r2SCAN+U shifted to the HSE06 gap gives FeIn(BO3)2 (space group R-3) a refractive index at 589 nm (across c) of 1.98 and a refractive index at 589 nm (along c) of 1.89.
r2SCAN+rVV10 shifted to the HSE06 gap gives In2GaF5 (space group I4mm) a refractive index at 589 nm (across c) of 1.92 and a refractive index at 589 nm (along c) of 1.83.
r2SCAN shifted to the HSE06 gap predicts that YInV2O8 (space group I-4m2) has a refractive index at 589 nm (across c) of 2.08 and a refractive index at 589 nm (along c) of 2.26.
r2SCAN+rVV10 shifted to the HSE06 gap predicts that CsRb2LiO2 (space group Pnnm) has a refractive index at 589 nm (along a) of 1.84, a refractive index at 589 nm (along b) of 1.79 and a refractive index at 589 nm (along c) of 1.87.
r2SCAN+rVV10 shifted to the HSE06 gap predicts that RbKCuBr4 (space group P21/m) has a refractive index at 589 nm (nearly perpendicular to the ab plane) of 1.80, a refractive index at 589 nm (at 6° from a) of 1.81 and a refractive index at 589 nm (at 6° from b) of 3.07.
r2SCAN+rVV10 shifted to the HSE06 gap predicts that Ga2Te2S (space group Cc) has a refractive index at 589 nm (nearly perpendicular to the bc plane) of 3.00, a refractive index at 589 nm (along b) of 3.08 and a refractive index at 589 nm (at 3° from c) of 3.14.
r2SCAN+rVV10 shifted to the HSE06 gap gives CsNa2PS4 (space group I-42m) a refractive index at 589 nm (across c) of 1.98 and a refractive index at 589 nm (along c) of 1.97.
r2SCAN+rVV10 shifted to the HSE06 gap predicts that C13H8ClF2NO (space group P-1) has a refractive index at 589 nm (at 35° from b) of 1.54, a refractive index at 589 nm (at 34° from a) of 1.99 and a refractive index at 589 nm (at 5° from c) of 2.04.
r2SCAN shifted to the HSE06 gap predicts that GeOSe (space group I212121) has a refractive index at 589 nm (along a) of 2.24, a refractive index at 589 nm (along b) of 2.38 and a refractive index at 589 nm (along c) of 2.10.
r2SCAN shifted to the HSE06 gap gives Ba2NbVS6 (space group C2/m) a refractive index at 589 nm (nearly perpendicular to the ab plane) of 3.63, a refractive index at 589 nm (along b) of 3.52 and a refractive index at 589 nm (at 8° from a) of 3.84.
r2SCAN shifted to the HSE06 gap gives Na2MnHfS4 (space group P2/m) a refractive index at 589 nm (nearly perpendicular to the ab plane) of 2.37, a refractive index at 589 nm (along b) of 2.68 and a refractive index at 589 nm (at 7° from a) of 2.81.
r2SCAN+rVV10 shifted to the HSE06 gap gives CaSe (space group P63/mmc) a refractive index at 589 nm (across c) of 2.32 and a refractive index at 589 nm (along c) of 2.35. Measurements on CaSe (B1, Fm-3m) find a refractive index of 2.274 (at 589 nm). Measurements on CaSe (Fm-3m) find a refractive index of 2.292 (at 555 nm).
r2SCAN+U shifted to the HSE06 gap predicts that Rb2U3WO12 (space group C2/m) has a refractive index at 589 nm (at 21° from c) of 2.02, a refractive index at 589 nm (at 55° from a) of 2.03 and a refractive index at 589 nm (along b) of 2.03.
r2SCAN+rVV10 shifted to the HSE06 gap predicts that PtP2Br8 (space group C2/m) has a refractive index at 589 nm (along b) of 2.02, a refractive index at 589 nm (perpendicular to the ab plane) of 2.12 and a refractive index at 589 nm (along a) of 2.31.
r2SCAN+rVV10 shifted to the HSE06 gap gives In3ZrF7 (space group P1) a refractive index at 589 nm (at 41° from b) of 2.06, a refractive index at 589 nm (at 51° from b) of 2.22 and a refractive index at 589 nm (at 35° from a) of 2.29.
r2SCAN+rVV10 shifted to the HSE06 gap gives C15H10N2O2S (space group Cc) a refractive index at 589 nm (at 23° from a) of 1.73, a refractive index at 589 nm (along b) of 1.84 and a refractive index at 589 nm (at 43° from c) of 2.03.
r2SCAN+rVV10 shifted to the HSE06 gap predicts that C8H4F4N2O4 (space group C2/c) has a refractive index at 589 nm (along c) of 1.59, a refractive index at 589 nm (along b) of 1.76 and a refractive index at 589 nm (perpendicular to the bc plane) of 1.85.
r2SCAN shifted to the HSE06 gap predicts that Al2MoO4(SeO3)2 (space group Pnma) has a refractive index at 589 nm (along a) of 1.88, a refractive index at 589 nm (along b) of 2.06 and a refractive index at 589 nm (along c) of 1.92.
r2SCAN+rVV10 shifted to the HSE06 gap predicts that C20H14O2 (space group P-1) has a refractive index at 589 nm (at 53° from b) of 1.61, a refractive index at 589 nm (at 51° from c) of 2.02 and a refractive index at 589 nm (at 40° from c) of 2.11.
r2SCAN+rVV10 shifted to the HSE06 gap gives C10H12ClNO2 (space group P-1) a refractive index at 589 nm (at 20° from b) of 1.53, a refractive index at 589 nm (at 37° from a) of 1.80 and a refractive index at 589 nm (at 36° from c) of 1.94.
r2SCAN+rVV10 shifted to the HSE06 gap predicts that LaSbS3 (space group P21/c) has a refractive index at 589 nm (nearly perpendicular to the ab plane) of 2.86, a refractive index at 589 nm (at 4° from a) of 2.91 and a refractive index at 589 nm (along b) of 2.95.
r2SCAN shifted to the HSE06 gap predicts that SrMgSn(PO4)2 (space group P-1) has a refractive index at 589 nm (at 36° from b) of 1.73, a refractive index at 589 nm (at 37° from c) of 1.74 and a refractive index at 589 nm (at 36° from a) of 1.77.
r2SCAN shifted to the HSE06 gap predicts that Bi3NbO7 (space group C2221) has a refractive index at 589 nm (along a) of 2.55, a refractive index at 589 nm (along b) of 2.59 and a refractive index at 589 nm (along c) of 2.54.
r2SCAN shifted to the HSE06 gap predicts that Sr2Cu2S3 (space group C2/m) has a refractive index at 589 nm (at 45° from c) of 2.45, a refractive index at 589 nm (at 30° from a) of 2.61 and a refractive index at 589 nm (along b) of 2.70.
r2SCAN shifted to the HSE06 gap with spin–orbit coupling gives BiPS4 (space group P21/c) a refractive index at 589 nm (nearly perpendicular to the bc plane) of 2.91, a refractive index at 589 nm (along b) of 3.20 and a refractive index at 589 nm (at 8° from c) of 3.33.
r2SCAN shifted to the HSE06 gap gives SrMg3GeN4 (space group I41/a) a refractive index at 589 nm (across c) of 2.26 and a refractive index at 589 nm (along c) of 2.21.
r2SCAN shifted to the HSE06 gap predicts that Rb2W3O9(TeO3) (space group P31c) has a refractive index at 589 nm (across c) of 2.11 and a refractive index at 589 nm (along c) of 2.08.
r2SCAN shifted to the HSE06 gap gives Ba3ZnIrO6 (space group C2/c) a refractive index at 589 nm (at 40° from a) of 2.32, a refractive index at 589 nm (along b) of 1.94 and a refractive index at 589 nm (at 37° from c) of 2.07.
r2SCAN+rVV10 shifted to the HSE06 gap predicts that K2USnTe4 (space group P2/m) has a refractive index at 589 nm (perpendicular to the ab plane) of 2.73, a refractive index at 589 nm (along b) of 3.37 and a refractive index at 589 nm (along a) of 3.28.
r2SCAN+U shifted to the HSE06 gap predicts that Zn2GaV3O8 (space group R-3) has a refractive index at 589 nm (across c) of 2.22 and a refractive index at 589 nm (along c) of 2.05.
r2SCAN+rVV10 shifted to the HSE06 gap predicts that K2GeSe2S (space group P-1) has a refractive index at 589 nm (at 10° from a) of 2.01, a refractive index at 589 nm (at 33° from c) of 2.16 and a refractive index at 589 nm (at 36° from b) of 2.23.
r2SCAN shifted to the HSE06 gap predicts that BaCu(CO3)F2 (space group P63/m) has a refractive index at 589 nm (across c) of 1.73 and a refractive index at 589 nm (along c) of 1.61.